DFT results

When BrClIn₂Te₂ (Cm) is calculated with rVV10, the cell volume V is 417.4 Å³, the number of atoms in the cell is 12 and the volume per atom is 34.79 Å³. We ran r2SCAN+rVV10 on Br₂HNd (P6₃/mmc) and found that its conventional cell volume (8 atoms) is 191.9 Å³ and its volume per atom is 23.99 Å³. We ran MEAM (force field) on face-centered cubic palladium and found that its volume of the unit cell (4 atoms) is 58.82 Å³. When CdS₃SeZn₃ (Amm2) is calculated with r2SCAN, the unit cell volume (16 atoms) is 347.7 Å³. We ran r2SCAN on ZrSiS4 (I41/amd) and found that its conventional cell volume (24 atoms) is 509.6 Å³ and its volume per atom is 21.24 Å³. We ran HISS on Sc2CoPd (P4/mmm) and found that its unit cell volume (Z = 1) is 69.13 Å³. We ran PBEsol on TiTa2Mo6 (P-31m) and found that its unit cell volume is 142.1 Å³ and its number of formula units Z is 1. We ran PBE on AlSb₃Sc₂ (P6̄m2) and found that its cell volume V is 152.1 Å³ and its number of formula units Z is 1. We ran MACE-MPA-0 (machine-learned potential) on manganese ferrite (MnFe₂O₄) (Fd3̄m) and found that its cell volume (Z = 8) is 661.6 Å³. We ran r2SCAN+rVV10 on Na2AuSb (Cmcm) and found that its unit cell volume is 401.8 Å³ and its number of formula units Z is 4. When CoPtW (Imm2) is calculated with r2SCAN, the cell volume is 81.84 Å³ and the number of atoms in the cell is 6. We ran HISS+SOC on I₅In₄Li (R3̄m) and found that its unit-cell volume (hexagonal axes, 30 atoms) is 1181 Å³. We ran CHGNet 0.3.0 (machine-learned potential) on LaLuO₈V₂ (I4̄m2) and found that its volume of the unit cell is 343.1 Å³ and its number of atoms in the cell is 24. We ran PBEsol on InGa2B2As5 (I-4m2) and found that its volume of the conventional unit cell is 393.6 Å³ and its number of atoms in the cell is 20. We ran r2SCAN+rVV10 on AuH₃Na (P1̄) and found that its cell volume is 131.0 Å³, its number of formula units Z is 2 and its volume per atom is 13.10 Å³. We ran r2SCAN+SOC on CuIn₃S₂Sb₂ (P4̄m2) and found that its volume of the conventional unit cell is 221.2 Å³ and its number of atoms in the cell is 8. When LaO₂Rb (P6₃/mmc) is calculated with r2SCAN, the conventional cell volume is 157.9 Å³ and the number of formula units Z is 2. We ran r2SCAN on BaO₄Re (Cmcm) and found that its cell volume is 333.8 Å³ and its number of formula units Z is 4. We ran r2SCAN on Ir3Rh (I4/mmm) and found that its unit-cell volume (8 atoms) is 113.2 Å³. When O₆Pb₂ScTa (Pmm2) is calculated with MACE-MPA-0+D3(BJ) (machine-learned potential), the volume of the conventional unit cell is 138.7 Å³, the number of formula units Z is 1 and the volume per atom is 13.87 Å³. We ran PET-OMat-S (machine-learned potential) on Al₆CoFeMo₄ (Amm2) and found that its conventional cell volume is 349.9 Å³ and its number of formula units Z is 2. We ran PBE on CaH₆MnY (F4̄3m) and found that its conventional cell volume is 337.7 Å³ and its number of formula units Z is 4. We ran PBEsol on GaIn5N6 (P-6m2) and found that its cell volume V is 170.6 Å³ and its number of formula units Z is 1. We ran r2SCAN on NbRhAl2 (P4/mmm) and found that its volume of the conventional unit cell (4 atoms) is 59.57 Å³. We ran r2SCAN on Li₂NaPb (Fm3̄m) and found that its unit cell volume is 339.3 Å³, its number of formula units Z is 4 and its volume per atom is 21.21 Å³. We ran r2SCAN on As₃Se₆Y₇ (P3̄1m) and found that its unit-cell volume (Z = 1) is 438.2 Å³. When Br₄CsI₂RbSn (I4̄m2) is calculated with PET-OMAD-S (machine-learned potential), the volume of the unit cell is 668.4 Å³ and the number of atoms in the cell is 18. We ran optB88-vdW on Sn2HfGeN4 (Cm) and found that its unit-cell volume (Z = 2) is 256.7 Å³. When NbO₄Zr (C2/m) is calculated with r2SCAN+rVV10, the volume of the unit cell is 281.5 Å³ and the number of formula units Z is 4. We ran r2SCAN+rVV10 on K2Ni3O4 (R-3m) and found that its volume of the conventional unit cell (hexagonal axes, Z = 3) is 386.1 Å³. When sodium beryllate (Na₂BeO₂) (P2₁/c) is calculated with r2SCAN, the volume of the unit cell (Z = 8) is 465.2 Å³ and the volume per atom is 11.63 Å³. We ran PBEsol on Ge₂HfPTi₂Zr₃ (Amm2) and found that its unit cell volume (Z = 2) is 317.0 Å³.